| Formula | Symmetry | Method | Remark | Highest phonon wavenumber at q = 0 (without LO–TO splitting) [1/cm] |
|---|---|---|---|---|
| Cu$_2$HgSrAs$_2$ | P$\bar{3}$m1, no. 164 | PET-OMat-S (machine-learned potential) | without LO-TO splitting | 181 |